orthorhombic MnFeP (Pnma) by GGA-PBEsol → resistivity at 300 K (a) 120 μΩ cm, resistivity at 300 K (b) 92 μΩ cm, resistivity at 300 K (c) 62 μΩ cm
tetragonal PdBaSi3 (I4mm, #107) by r2SCAN meta-GGA → resistivity at 300 K (a) 21 μΩ cm, resistivity at 300 K (c) 49 μΩ cm
hexagonal Bi2CuZr6 (P-62m, #189) by PBEsol+SOC → resistivity at 300 K (a) 140 μΩ cm, resistivity at 300 K (c) 34 μΩ cm
NiAs-type BiPt by r2SCAN meta-GGA → resistivity at 300 K (a) 10 μΩ cm, resistivity at 300 K (c) 16 μΩ cm
tetragonal Co2MnTi (P4/mmm, #123) by GGA-PBEsol → resistivity at 300 K (a) 15 μΩ cm, resistivity at 300 K (c) 14 μΩ cm
trigonal HfY2N3 (P-3m1, #164) by r2SCAN meta-GGA → resistivity at 300 K (a) 14 μΩ cm, resistivity at 300 K (c) 18 μΩ cm
hexagonal Zr5GeSb3 (P6_3/mcm, #193) by PBEsol+SOC → resistivity at 300 K (a) 79 μΩ cm, resistivity at 300 K (c) 44 μΩ cm
tetragonal IrRuBaGe2 (I-4m2, #119) by PBEsol+SOC → resistivity at 300 K (a) 35 μΩ cm, resistivity at 300 K (c) 14 μΩ cm